Sc2IrNi2Pt in C2/c, monoclinic, shear strain of +1.12% between the [001] and [010] directions / r2SCAN / average DOS within approximately ±0.4 eV of the Fermi level 0.820 states/eV per atom / E_strained − E_unstrained 0.461 meV per atom / shearing stress (τ) 0.864 GPa
Y6Sb2As3Te in P-1, triclinic, Mn_Sb defect, 1 out of 6 / HSE06 / average DOS within approximately ±0.4 eV of the Fermi level 0.266 states/eV per atom / spin polarisation near the Fermi level -5.37 % / total spin magnetic moment of the cell 4.01 μB / largest on-site spin moment 4.321 μB